DFT results

Compound; Space group; Theory; Result
SnGe4Si7; P3m1; GFN1-xTB (tight binding); conventional cell volume (12 atoms) 280.1 Å³
TaNb; P2_1/m, #11; AM05; "conventional cell volume 70.24 Å³; number of formula units Z 2"
cubic antiperovskite Na3OI; -; WC; unit cell volume (Z = 1) 102.7 Å³
EuAgSi2; I4_1/amd, #141; PBE+U; "unit cell volume 663.4 Å³; number of atoms in the cell 32"